r2SCAN predicts that PtGe on AlN(10-10) has an areal energy density of the interface of 1.89 J m-2.